Task: estimate the DFT-r2SCAN result for tetragonal LaBiCu₂O₂Se₂ (P4mm).
Answer: formation energy relative to the convex hull 8 meV per atom, cohesive energy E_c 4.56 eV/atom, density ρ 7.78 g cm⁻³ and E_form (SOC) -1.410 eV/atom

Q: What does DFT-r2SCAN give for tetragonal ScMgZr₂C (P4/mmm)?
A: The ε″ (interband, 3 eV) is 12 and the ε″ (interband, 5 eV) is 8.6.

Task: estimate the DFT-r2SCAN result for tetragonal Pr₆Fe₁₃Pb (I4/mcm).
Answer: principal EFG component V_zz at the Pb site -7.63 ×10²¹ V/m² and asymmetry parameter of the electric field gradient at Pb 0.00

Task: estimate the r²SCAN+rVV10 result for monoclinic C₁₄H₁₄CdN₄S₂ (P2₁/c).
Answer: electron DOS effective mass 6.1 m0, N_c at 300 K 3.8e+20 cm⁻³, energy offset of the second conduction band from the first 0.00 eV, hole effective mass m_p* 18 m0, valence-band density-of-states effective mass 13 m0 and N_V (300 K) 1.2e+21 cm⁻³

Task: estimate the r²SCAN+rVV10 result for cubic Te (Pm3̄m).
Answer: formation energy from the elements 0.1 eV/atom
As measured, Te (amorphous) has a formation enthalpy of 2.7 kcal/mol (298 K, relative to crystalline Te).

Q: What does r²SCAN+rVV10 and r²SCAN give for orthorhombic Te₂SO₇ (Pmn2₁)?
A: The effective e_33 along the optimum direction is 1.36 C/m2, the maximum d_33 over all directions is 36.1 pC/N, the highest shear-mode piezoelectric charge coefficient is 37.4 pC/N, the unsigned hydrostatic piezo coefficient d_h is 32.0 pC/N, the maximum longitudinal piezoelectric voltage coefficient g_33* is 211 mV m/N and the square of the maximum thickness-mode electromechanical coupling factor is 26.8 %.

Q: What does DFT-r2SCAN give for rhombohedral In₂Al₃N₃P₂ (R3m)?
A: The reflectance at 589 nm is 19.50 %, the optical constant n at 589 nm is 2.577, the extinction coefficient κ (λ = 589 nm) is 0.099, the optical constant n at 193 nm is 2.173 and the extinction coefficient κ (λ = 193 nm) is 2.136.

Task: estimate the DFT-r2SCAN result for TaRh2 (Pnma).
Answer: formation energy from the elements -0.6 eV/atom

Task: estimate the r²SCAN + SOC result for triclinic C₁₈H₂₂Br₄Hg₂S₂ (P1̄).
Answer: spin-orbit-induced spin splitting in the valence band 0.00 meV, k-linear spin-splitting coefficient of the valence band 0.00 eV Å, spin-splitting energy ΔE (CB) 0.00 meV and CB spin-splitting coefficient α 0.00 eV Å

Task: estimate the DFT-r2SCAN result for Ba2InF8 (P-1).
Answer: F 2p electron count per atom (filled states) 5.7 and mean energy of the filled fluorine 2p states measured from the valence band edge -1.25 eV

Q: What does DFT-r2SCAN give for Ni4Cu5 (I4/mmm)?
A: The principal EFG component V_zz at the Ni site is -0.61 ×10²¹ V/m², the asymmetry parameter of the electric field gradient at Ni is 0.16, the Ni quadrupolar coupling constant C_Q (absolute value) is 2.39 MHz and the frequency of the uppermost Ni NQR line is 1.20 MHz.

Task: estimate the r²SCAN+rVV10 result for LaZrSe3 (Cmcm).
Answer: avg. Im ε_inter for λ from 800 to 2500 nm 5.2

Q: What does r²SCAN+rVV10 with HSE06 band edges give for a nitrogen substitutional on sulfur in orthorhombic Ba₃ThSe₅S₂ (Imm2)?
A: The (0/1+) defect level above the top of the valence band is 0.14 eV, the donor ionization energy (0/1+) is 2.34 eV, the acceptor ionization energy (1-/0) is 1.10 eV and the (1-/0) defect level below the bottom of the conduction band is 1.38 eV.

Task: estimate the MS-B86bl result for BaCa (P63/mmc) (on the lattice of BaSr).
Answer: calculated band gap E_g 0.0 eV

Q: What does r²SCAN+rVV10 give for trigonal HfSn₂S₄Se₂ (P3̄m1)?
A: The calculated band gap E_g is 1.1 eV.

Q: What does DFT-r2SCAN give for Mg2CuIn (P63/mmc)?
A: The volume-normalized absorption cross section of a small nanosphere in water (400–700 nm) is 7.4 μm²/μm³ and the volume-normalized absorption cross section of a small nanosphere in water (700–1350 nm) is 3.3 μm²/μm³.

Task: estimate the r²SCAN+rVV10 result for orthorhombic C₃H₅NO₂SZn (P2₁2₁2₁).
Answer: electron band mass 2.10 m0

Q: What does DFT-r2SCAN give for orthorhombic Sr₃Pd₄Zn₄ (Immm)?
A: The bulk modulus B is 64 GPa.

Task: estimate the DFT-r2SCAN result for Nd3GaO6 (Cmc21) (at 300 K).
Answer: cubic-to-harmonic force ratio in percent at classical thermal displacements 17, four-phonon scattering as a percentage of all scattering of heat-carrying phonons 5 and percentage contribution of tunneling to thermal conductivity 8

Task: estimate the DFT-r2SCAN result for Hf4ZrC5 (I4/m).
Answer: L* value 71, color coordinate a* 1, CIE b* 4 and C* (CIELAB color) 4

Q: What does DFT-r2SCAN give for monoclinic Ca₃Pd₂P₄ (C2/m)?
A: The spectral reflectance R(λ) at 450 nm is 39 %, the spectral reflectance R(λ) at 550 nm is 34 %, the spectral reflectance R(λ) at 633 nm is 34 % and the spectral reflectance R(λ) at 650 nm is 35 %.

Task: estimate the DFT-r2SCAN result for tetragonal InBN₂ (P4̄m2) (under 1.5 GPa pressure).
Answer: cell volume per atom 10 Å³ per atom

Q: What does DFT-r2SCAN give for Fe5B6 (Cmmm)?
A: The Fe 3d electron count per atom (filled states) is 6.7, the DOS-weighted average of E − E_F over occupied Fe 3d states is -3.18 eV, the B 2p electron count per atom (filled states) is 2.7 and the DOS-weighted average of E − E_F over occupied B 2p states is -6.12 eV.

Task: estimate the DFT-r2SCAN result for rhombohedral YHO (R3̄m).
Answer: formation energy from the elements -2.5 eV/atom